With r2SCAN+U, we obtain for Fe2OCl2 (Fddd) a cell volume V of 680.0 Å³ and a number of atoms in the cell of 40. Calculations on trigonal MgGeTeO<sub>6</sub> (P312) with r2SCAN+U+rVV10 yield a cell volume V of 96.21 Å³, a number of formula units Z of 1 and a volume per atom of 10.69 Å³. Calculations on hexagonal In<sub>2</sub>PtIrMg<sub>4</sub> (P-6m2) with LDA yield a cell volume of 149.7 Å³ and a number of formula units Z of 1. With r2SCAN+rVV10, we obtain for PdInBi (Cmcm) a unit cell volume (Z = 4) of 278.5 Å³. With PBEsol, we obtain for tetragonal NbTiSr<sub>2</sub>O<sub>6</sub> (P4/mmm) a unit cell volume (10 atoms) of 124.1 Å³. Calculations on monoclinic Mn<sub>3</sub>BaO<sub>6</sub> (C2) with r²SCAN yield a cell volume V (120 atoms) of 1459 Å³. With LDA, we obtain for rhombohedral Zr<sub>4</sub>HfCN<sub>4</sub> (R-3m) a unit cell volume (hexagonal axes, 30 atoms) of 351.6 Å³. With r²SCAN, we obtain for orthorhombic perovskite ZrCaO<sub>3</sub> a volume of the conventional unit cell of 258.0 Å³, a number of formula units Z of 4 and a volume per atom of 12.90 Å³. With r²SCAN, we obtain for tetragonal Os<sub>4</sub>CoWSc<sub>2</sub>B<sub>2</sub> (P4/mmm) a cell volume (Z = 1) of 139.0 Å³. Calculations on monoclinic RhCuNaCl<sub>6</sub> (C2/c) with r2SCAN+U yield a volume of the unit cell of 807.8 Å³ and a number of atoms in the cell of 36. Calculations on Ba3SrHf2S8 (C2) with HSE06 yield a conventional cell volume of 854.5 Å³ and a number of formula units Z of 2. With r2SCAN+D3(BJ), we obtain for CF4 (Cmc21) a volume of the unit cell (20 atoms) of 244.6 Å³. With PET-OMat-S (machine-learned potential), we obtain for ScGaNb2O8 (C222) a conventional cell volume of 318.8 Å³ and a number of formula units Z of 2. Calculations on triclinic C<sub>11</sub>H<sub>8</sub>ClN<sub>3</sub>O (P-1) with r2SCAN+rVV10 yield a cell volume of 484.3 Å³ and a number of atoms in the cell of 48. Calculations on rhombohedral Pt<sub>4</sub>Mo (R-3m) with WC yield a conventional cell volume (hexagonal axes, Z = 3) of 227.0 Å³. Calculations on ScPd2Ga (Fm-3m) with MS2 yield a volume of the unit cell (Z = 4) of 252.3 Å³ and a volume per atom of 15.77 Å³.